Simulation summary

Within r2SCAN+rVV10, P63/mmc PtSb(10-11) on Pn-3m SiC2N4(100) is found to have a shortest distance across of 1.99 Å and an interface dipole of -1.68 eV. Within r2SCAN+rVV10, a cubic CoAl(110)/rhombohedral Y6WO12(11-20) stack is found to have a shortest distance across of 1.91 Å and an interface dipole of 3.51 eV. a monoclinic NbAs2(001)/tetragonal InGaAs2(112) [zincblende (110)] stack was studied in r2SCAN+rVV10, where its shortest distance across equals 2.54 Å and its interface dipole equals -0.55 eV. Within r2SCAN+rVV10, F-43m GaSb(100) on Fd-3m Si(100) is found to have a shortest distance across of 2.44 Å.